Simulation summary

With PBEsol, we obtain for Si: silicon with 1 B and 1 Sb added, and 4 Si removed, structure 597d2f an energy change from the start of -1.42 eV.